crystal	space group	system	functional	result
Ti9N	C2/m	-	r2SCAN meta-GGA	calculated density 4.62 g/cm3; E_compound − E_competing phases 36 meV/atom; atomisation energy per atom 5.10 eV per atom; D(EF) 0.79 per eV per atom
F5Mg2O2	Cmmm	-	r2SCAN meta-GGA	energy above the convex hull 50 meV/atom; atomisation energy per atom 4.03 eV per atom; calculated density 2.95 g/cm3
ordered Mg0.5Zn0.5Te	P3m1	temperature: 300 K	r2SCAN+rVV10	median free path of the heat carriers 87 nm; median velocity of the phonons responsible for heat conduction 1.8 km s⁻¹; median relaxation time τ of the heat carriers 50 ps
AgO6SbSr3	R-3c	-	r2SCAN meta-GGA	elastic stiffness C11 163 GPa; elastic stiffness C12 74.4 GPa; elastic stiffness C13 58.0 GPa; elastic stiffness C33 218 GPa; elastic stiffness C44 46.8 GPa; elastic stiffness C14 -6.1 GPa
Ag3Y2Zn	Fmmm	-	r2SCAN meta-GGA	450 nm reflectance 46 %; 550 nm reflectance 71 %; 633 nm reflectance 76 %; 650 nm reflectance 76 %
CuPSe	Pmn21	-	r2SCAN meta-GGA	volume 17.7 Å3/atom
InBi/ZnO (0001) interface	-	-	r2SCAN meta-GGA	specific interface energy γi 0.89 J m-2
Ag2S2SnTe	Cmc21	-	r2SCAN+rVV10 shifted to the HSE06 gap	long-wavelength refractive index 2.88; ε_inf 8.30; n at 589 nm 3.26; double refraction at long wavelengths 0.135; double refraction for 589 nm light 0.093; lowest photon energy with direct absorption coefficient α_dir ≥ 1 μm⁻¹ 1.13 eV
Fe2PdRh	P4/mmm	-	r2SCAN meta-GGA	elastic stiffness C11 256 GPa; elastic stiffness C12 138 GPa; elastic stiffness C13 174 GPa; elastic stiffness C33 243 GPa; elastic stiffness C44 89.2 GPa; elastic stiffness C66 78.2 GPa
Cs2Te3	Cmc21	-	DD-RSH-CAM with spin-orbit coupling	calculated bandgap difference (lowest direct − fundamental, DD-RSH-CAM) 0.04 eV
F3MgNa	Pnma	-	vdW-DF3-opt2	C33 120 GPa; C44 39.5 GPa; C66 45.0 GPa
Ag2NiPd8	C2/m	-	r2SCAN + spin-orbit coupling	orbital moment μL of Ni for b-axis magnetisation 0.074 Bohr magnetons